Simulation summary

sodium strontium cadmium fluoride Na₂SrCdF₆ (P2₁/c)
functional: r2SCAN
distance to the next valence band: 0.00 eV

calcium lead tin chloride CaPb₂SnCl₈ (P2/m)
functional: r2SCAN+rVV10
distance to the next valence band: 0.92 eV

BaTeF₆ (C2/m)
functional: r2SCAN
distance to the next valence band: 2.86 eV

C₆H₈AgN₃O₂ (P2₁)
functional: r2SCAN+rVV10
distance to the next valence band: 0.00 eV

yttrium silver telluride YAgTe₂ (P3m1)
functional: r2SCAN+rVV10
distance to the next valence band: 0.00 eV

Rb₂HAsO₄·6H₂O (Cc)
functional: r2SCAN
distance to the next valence band: 0.00 eV

tantalum cobalt iridium germanide Ta₂CoIrGe₂ (Pm)
functional: r2SCAN
distance to the next valence band: 0.00 eV

Mg-Nb-Ru-In compound MgNbRuIn (F4̄3m)
functional: r2SCAN
distance to the next valence band: 0.00 eV

Ba3Sc2(PO4)4 (P21/c)
functional: r2SCAN
distance to the next valence band: 0.00 eV

K2PmDySe4 (P2/m)
functional: r2SCAN+rVV10
distance to the next valence band: 0.00 eV

potassium samarium palladium oxide KSmPdO₃ (C2/m)
functional: r2SCAN
distance to the next valence band: 0.00 eV

SbSeBr (antimony selenobromide) (Pnma)
functional: r2SCAN+rVV10
distance to the next valence band: 0.35 eV

C₈H₂₀N₆S₂ (Cc)
functional: r2SCAN+rVV10
distance to the next valence band: 0.00 eV

Dy(IO₃)₃ (dysprosium iodate) (P2₁/c)
functional: r2SCAN
distance to the next valence band: 0.00 eV

NaRh(CO3)2 (R-3)
functional: r2SCAN
distance to the next valence band: 0.21 eV

CoScO₃ perovskite
functional: r2SCAN+U
distance to the next valence band: 0.00 eV

CsSrF₃ (cesium strontium fluoride) (Pm3̄m)
functional: r2SCAN
distance to the next valence band: 0.00 eV

CsTlOsO4 (I-4)
functional: r2SCAN+rVV10
distance to the next valence band: 1.00 eV

C3H10BaNO9P3 (P-1)
functional: r2SCAN+rVV10
distance to the next valence band: 0.00 eV

lithium tungstate-IV (C2/c)
functional: r2SCAN
distance to the next valence band: 0.09 eV

rubidium magnesium aluminum hydride RbMgAlH₆ (Imma)
functional: r2SCAN
distance to the next valence band: 0.00 eV

SnBr2 (P63/m)
functional: r2SCAN+rVV10
distance to the next valence band: 0.00 eV

rubidium sodium indium bromide RbNa₂InBr₆ (R3)
functional: r2SCAN+rVV10
distance to the next valence band: 0.00 eV

lithium strontium actinium sulfide LiSrAcS₃ (P2₁/m)
functional: r2SCAN+rVV10
distance to the next valence band: 0.17 eV

sodium barium bismuth oxide NaBa₃BiO₆ (R3̄c)
functional: r2SCAN
distance to the next valence band: 0.00 eV

cesium magnesium bromide Cs₆MgBr₈ (Fm3̄m)
functional: r2SCAN+rVV10
distance to the next valence band: 0.00 eV

calcium mercury gallium bromide CaHgGa₂Br₈ (R3̄)
functional: r2SCAN+rVV10
distance to the next valence band: 1.17 eV

Mg₄Sb₂O₉ (P3̄c1)
functional: r2SCAN
distance to the next valence band: 0.00 eV

Ca5Ga6O14 (Cmc21)
functional: r2SCAN
distance to the next valence band: 0.00 eV

Ba₃TaP₃O (Pnma)
functional: r2SCAN+rVV10
distance to the next valence band: 0.03 eV

Zr₂N₂Te (Immm)
functional: r2SCAN
distance to the next valence band: 2.04 eV

C₁₆H₁₄N₄O (P2₁)
functional: r2SCAN+rVV10
distance to the next valence band: 0.00 eV